First-principles data

crystal	space group	method	remark	bulk/shear modulus ratio	longitudinal speed of sound [km/s]	shear-wave speed cs [km/s]	mean sound velocity vm [km/s]	Debye temperature TD [K]	theoretical minimum κL [W m⁻¹ K⁻¹]
Y-Sc-Al compound YSc12Al3	#123	r2SCAN	metallic, and in good metals electrons carry most of the heat	1.58	5.91	3.46	3.84	401	0.88
CuVP2S6	P1	r2SCAN+rVV10	-	1.68	4.61	2.66	2.95	324	0.75
MgZr6Te2 (magnesium zirconium telluride)	#189	r2SCAN	metallic, and in good metals electrons carry most of the heat	2.34	4.92	2.57	2.87	302	0.70
Ba6O5F	#12	r2SCAN	metallic, and in good metals electrons carry most of the heat	2.06	4.41	2.39	2.67	287	0.67